Calculated properties

NiO6PbSi2 (C2/c) / r²SCAN+U / conduction-band density-of-states effective mass 12 m₀ / effective conduction band density of states (300 K) 1e+21 per cm³ / spacing of the two lowest conduction bands in the spin channel of the CBM 0.00 eV / hole effective mass 1.8 m₀ / hole DOS mass mdh 3.1 m₀ / effective density of states in the valence band at 300 K 1.4e+20 per cm³
GdO5Ti2 (Pbam) / r²SCAN+U / conduction-band density-of-states effective mass 2.9 m₀ / effective conduction band density of states (300 K) 1.2e+20 per cm³ / spacing of the two lowest conduction bands in the spin channel of the CBM 0.05 eV / hole effective mass 5.5 m₀ / hole DOS mass mdh 14 m₀ / effective density of states in the valence band at 300 K 1.3e+21 per cm³
N4SrTiY2 (Cmcm) / r2SCAN meta-GGA / conduction-band density-of-states effective mass 0.97 m₀ / effective conduction band density of states (300 K) 2.4e+19 per cm³ / energy distance from the lowest conduction band to the next 0.53 eV / hole effective mass 0.81 m₀ / hole DOS mass mdh 0.88 m₀ / effective density of states in the valence band at 300 K 2.1e+19 per cm³
ordered Ba0.5Sr0.5F2 (I4_1/amd) / r2SCAN meta-GGA / conduction-band density-of-states effective mass 0.52 m₀ / effective conduction band density of states (300 K) 9.4e+18 per cm³ / energy distance from the lowest conduction band to the next 0.53 eV / hole effective mass 5.3 m₀ / hole DOS mass mdh 17 m₀ / effective density of states in the valence band at 300 K 1.8e+21 per cm³
Li5PS4Cl2 (Amm2) / r2SCAN meta-GGA / conduction-band density-of-states effective mass 1.6 m₀ / effective conduction band density of states (300 K) 5e+19 per cm³ / energy distance from the lowest conduction band to the next 1.08 eV / hole effective mass 1.5 m₀ / hole DOS mass mdh 2.6 m₀ / effective density of states in the valence band at 300 K 1.1e+20 per cm³
Ag3Br5 (P-1) / r²SCAN+rVV10 / conduction-band density-of-states effective mass 1.3 m₀ / effective conduction band density of states (300 K) 3.8e+19 per cm³ / energy distance from the lowest conduction band to the next 2.58 eV / hole effective mass 1.3 m₀ / hole DOS mass mdh 1.6 m₀ / effective density of states in the valence band at 300 K 5.2e+19 per cm³
Li5MnN4 (Pmmn) / r2SCAN meta-GGA / conduction-band density-of-states effective mass 1.8 m₀ / effective conduction band density of states (300 K) 6.1e+19 per cm³ / energy distance from the lowest conduction band to the next 0.11 eV / hole effective mass 1.5 m₀ / hole DOS mass mdh 1.5 m₀ / effective density of states in the valence band at 300 K 4.5e+19 per cm³
cubic AlAs / r2SCAN meta-GGA / conduction-band density-of-states effective mass 0.77 m₀ / effective conduction band density of states (300 K) 1.7e+19 per cm³ / energy distance from the lowest conduction band to the next 0.88 eV / hole effective mass 0.51 m₀ / hole DOS mass mdh 2.0 m₀ / effective density of states in the valence band at 300 K 7.2e+19 per cm³
CrGeLaO5 (Pbam) / r²SCAN+U / conduction-band density-of-states effective mass 1.3 m₀ / effective conduction band density of states (300 K) 3.6e+19 per cm³ / spacing of the two lowest conduction bands in the spin channel of the CBM 0.21 eV / hole effective mass 5.6 m₀ / hole DOS mass mdh 6.2 m₀ / effective density of states in the valence band at 300 K 3.8e+20 per cm³
GaGe2NdO7 (P2_1/c) / r2SCAN meta-GGA / conduction-band density-of-states effective mass 0.38 m₀ / effective conduction band density of states (300 K) 5.8e+18 per cm³ / energy distance from the lowest conduction band to the next 1.26 eV / hole effective mass 4.2 m₀ / hole DOS mass mdh 6.3 m₀ / effective density of states in the valence band at 300 K 4e+20 per cm³
F9MnTl3V2 (P-3m1) / r²SCAN+U / conduction-band density-of-states effective mass 0.75 m₀ / effective conduction band density of states (300 K) 1.6e+19 per cm³ / spacing of the two lowest conduction bands in the spin channel of the CBM 1.07 eV / E_CBM(opposite spin) − E_CBM 0.04 eV / hole DOS mass mdh 49 m₀ / effective density of states in the valence band at 300 K 8.6e+21 per cm³
Ca4CrFe3O10 (P2_1/c) / r²SCAN+U / conduction-band density-of-states effective mass 8.9 m₀ / effective conduction band density of states (300 K) 6.7e+20 per cm³ / spacing of the two lowest conduction bands in the spin channel of the CBM 0.02 eV / hole effective mass 3.7 m₀ / hole DOS mass mdh 3.8 m₀ / effective density of states in the valence band at 300 K 1.9e+20 per cm³
C22H34N2Ni2O20 (P-1) / r²SCAN+rVV10 / conduction-band density-of-states effective mass 6.4 m₀ / effective conduction band density of states (300 K) 4e+20 per cm³ / spacing of the two lowest conduction bands in the spin channel of the CBM 0.01 eV / E_CBM(opposite spin) − E_CBM 0.00 eV / hole DOS mass mdh 17 m₀ / effective density of states in the valence band at 300 K 1.8e+21 per cm³
C6H6AgNO3S (P2_1/c) / r²SCAN+rVV10 / conduction-band density-of-states effective mass 2.8 m₀ / effective conduction band density of states (300 K) 1.2e+20 per cm³ / energy distance from the lowest conduction band to the next 0.17 eV / hole effective mass 5.8 m₀ / hole DOS mass mdh 5.1 m₀ / effective density of states in the valence band at 300 K 2.9e+20 per cm³
β-BiKP2Se6 / r²SCAN+rVV10 / conduction-band density-of-states effective mass 3.8 m₀ / effective conduction band density of states (300 K) 1.8e+20 per cm³ / energy distance from the lowest conduction band to the next 0.00 eV / hole effective mass 1.9 m₀ / hole DOS mass mdh 2.3 m₀ / effective density of states in the valence band at 300 K 8.5e+19 per cm³
O6Ra2UY (I4/m) / r²SCAN+U / conduction-band density-of-states effective mass 7.8 m₀ / effective conduction band density of states (300 K) 5.5e+20 per cm³ / spacing of the two lowest conduction bands in the spin channel of the CBM 0.02 eV / hole DOS mass mdh 31 m₀ / effective density of states in the valence band at 300 K 4.4e+21 per cm³ / splitting between the top valence band and the next same-spin band 1.33 eV